Calculated properties

crystal  symmetry  system  method  remark  result
FrPt(SO4)2  P-1  -  r2SCAN shifted to the HSE06 gap  -  computed onset above band gap 0.09 eV; efficiency of an ideal solar cell 0.5 μm thick by direct absorption 24.7 %
BaCe2CoS5  I4/mcm  at 300 K  DFT (r2SCAN)  -  frequency below which heat is carried in 100 nm grains (50%) 47 cm-1; frequency below which heat is carried in 100 nm grains (90%) 150 cm-1
HfNb2Mn  Immm  -  DFT (r2SCAN)  -  elastic constant (C44) 88.5 GPa; elastic constant (C55) 57.7 GPa; elastic constant (C66) 36.8 GPa
ThTeF2  Pmmn  -0.8% uniaxial strain along [001]  OFR2  -  energy relative to the unstrained cell 0.346 meV/atom; uniaxial stress, positive in tension -0.635 GPa
HfZrC  C2/m  -  DFT (r2SCAN)  -  bulk modulus 131 GPa
2D heterostructure W0.5Mo0.5Se2/WSe2  -  -  r2SCAN+rVV10 with HSE06 band edges  this method failed a lab check: barrier for holes  hole barrier from the lower sheet into the upper 0.182 eV
Sr2BiGaSe5  Cmc2_1  at 300 K  r2SCAN+rVV10  -  median free path (heat carriers) 16 nm; median speed (heat carriers) 1.6 km/s; median lifetime (heat carriers) 9.4 ps
In2Se2S  I4_1md  -  r2SCAN and r2SCAN+rVV10  signs depend on the cell's orientation  ions' part of the Pockels coefficient (r33) -0.67 pm/V; ions' part of the Pockels coefficient (r13) 0.07 pm/V; ions' part of the Pockels coefficient (r51) -0.97 pm/V
HfZr2S3Te3  Cm  -  r2SCAN+rVV10+SOC  -  density of states within about 0.2 eV of the Fermi level 0.162 states/eV per atom
Cr3Cl5F  Cmmm  -  r2SCAN+U+rVV10  -  field gradient Vzz (F) -6.80 ×10²¹ V/m²; field gradient's asymmetry (F) 0.99
ScMo2AlC2 MAX phase  -  -  DFT (r2SCAN)  -  states at the Fermi level 0.51 per eV per atom
Na5Pr4Ge4O16F  I-4  -  DFT (r2SCAN)  -  rms displacement along one axis at 0 K (Na) 0.073 Å; rms displacement along one axis at 0 K (Pr) 0.032 Å; rms displacement along one axis at 0 K (Ge) 0.036 Å; rms displacement along one axis at 0 K (O) 0.061 Å; rms displacement along one axis at 0 K (F) 0.066 Å
barium oxide  P6_3/mmc  -  DFT (r2SCAN)  -  elastic constant (C11) 116 GPa; elastic constant (C12) 56.5 GPa; elastic constant (C13) 46.9 GPa; elastic constant (C33) 142 GPa; elastic constant (C44) 27.0 GPa
cristobalite-type boron phosphate  -  -  rVV10  -  formation energy -2.34 eV/atom
Mg3ZrPd4  P4/mmm  -  DFT-PBEsol  -  density of states within about 0.4 eV of the Fermi level 0.497 states/eV per atom
Ag5Au6Zn  Cmmm  -  DFT (r2SCAN)  -  interband ε2 (0.5 eV) 45; interband ε2 (0.75 eV) 14; interband ε2 (1 eV) 10; interband ε2 (1.25 eV) 8.8; interband ε2 (1.5 eV) 4.9; interband ε2 (2 eV) 2.2